At the DFT-r2SCAN level, tetragonal NpCoB4 (P4/mmm, #123) shows a total spin moment of 3.74 μB per formula unit.

According to r2SCAN+rVV10, rhombohedral Ge3Sb4Te3 (R3m, #160) has a total spin moment of 0.00 μB per formula unit.

According to DFT-r2SCAN, Mn3Al4 (C2/m) has a total spin moment of 0.00 μB per formula unit.

According to DFT-r2SCAN, rhombohedral Ba3Ca2O5 (R-3m, #166) has a total spin moment of 0.00 μB per formula unit.

According to DFT-r2SCAN, hexagonal Cu3Cd2Sn (P63/mmc, #194) has a total spin moment of 0.00 μB per formula unit.

According to DFT-PBEsol, tetragonal NpAu2Ge2 (I4/mmm, #139) (remark: not the ground state) has a total spin moment of 4.04 μB per formula unit.

At the DFT-r2SCAN level, rhombohedral Zr2B2N (R-3m, #166) shows a total spin moment of 0.00 μB per formula unit.

According to LDA (VWN), tetragonal Mn3Co2Ni (P4/mmm, #123) (remark: another spin order may be lower) has a total spin moment of 12.69 μB per formula unit.

At the DFT (LDA) level, rhombohedral BaIrF6 (R-3m, #166) shows a total spin moment of 1.00 μB per formula unit.

According to DFT-r2SCAN, tetragonal RbCaRu4SiAs3 (I4/mmm, #139) has a total spin moment of 0.00 μB per formula unit.

At the DFT-r2SCAN level, orthorhombic Ba5Bi3O (Fmmm, #69) shows a total spin moment of 0.00 μB per formula unit.

At the DFT-r2SCAN level, Rh3Ni7 (C2/m) shows a total spin moment of 8.75 μB per formula unit.

At the DFT-r2SCAN level, tetragonal PrCoSb2 (P4/nmm, #129) (remark: 4f moments left out) shows a total spin moment of 0.00 μB per formula unit.

According to revPBE, orthorhombic CsGdCdSe3 (Cmcm, #63) (remark: in its own antiferromagnetic order) has a total spin moment of 0.00 μB per formula unit.

At the DFT-r2SCAN level, orthorhombic Ba2PdPt2 (Cmce, #64) shows a total spin moment of 0.00 μB per formula unit.

At the rev-vdW-DF2 level, rhombohedral LiBa2Pt3 (R-3m, #166) shows a total spin moment of 0.00 μB per formula unit.

According to r2SCAN+rVV10, orthorhombic Ni3GaP3 (Pmn21, #31) has a total spin moment of 0.00 μB per formula unit.

At the DFT (LDA) level, cubic FeAl (Pm-3m, #221) (remark: other calculations of this phase find no net moment) shows a total spin moment of 0.64 μB per formula unit.

At the r2SCAN+rVV10 level, trigonal Mg8ZnSe9 (P3m1, #156) shows a total spin moment of 0.00 μB per formula unit.

At the HSE06+D3 level, alpha-MnS shows a total spin moment of 0.00 μB per formula unit.

At the r2SCAN+U level, monoclinic CuMn(CO3)2 (P21/c, #14) (remark: the magnetic order is undecided) shows a total spin moment of 0.00 μB per formula unit.

At the DFT-r2SCAN level, orthorhombic Mn2Fe3Co3 (Pmm2, #25) (remark: another spin order may be lower) shows a total spin moment of 19.01 μB per formula unit.

At the r2SCAN+rVV10 level, trigonal Al3SbO6 (P-3, #147) shows a total spin moment of 0.00 μB per formula unit.

At the r2SCAN+rVV10 level, triclinic H30Si14C6O25 (P1, #1) shows a total spin moment of 0.00 μB per formula unit.